[PBEsol+DMFT] CaRhCoP2 (space group I-4m2), +0.75% biaxial strain in the (100) plane: linear specific heat coefficient γ = 9.895 mJ/(mol K²)
[r2SCAN] Mg-Zr-Ru compound MgZr5Ru4 (space group P4/mmm): formation energy relative to the convex hull = 38 meV atom⁻¹, cohesion energy = 6.08 eV/atom, D(EF) = 0.26 per eV per atom, bare linear specific-heat coefficient γb = 6.2 mJ/(mol K²), mass per unit volume = 8.09 g cm⁻³
[r2SCAN] Y4IrPd3 (space group Pmm2): formation energy relative to the convex hull = 15 meV atom⁻¹, cohesion energy = 5.40 eV/atom, D(EF) = 0.67 per eV per atom, bare linear specific-heat coefficient γb = 12.64 mJ/(mol K²), mass per unit volume = 8.17 g cm⁻³, E_form (SOC) = -0.897 eV/atom
[r2SCAN+U] barium manganese oxide Ba4Mn2O7 (space group Cmce): vibrational contribution to the entropy at 50 K = 29 J/(mol K), vibrational contribution to the entropy at 100 K = 99 J/(mol K), vibrational contribution to the entropy at 200 K = 233 J/(mol K), vibrational contribution to the entropy at 298 K = 335 J/(mol K), vibrational contribution to the entropy at 600 K = 543 J/(mol K), vibrational contribution to the entropy at 1000 K = 705 J/(mol K)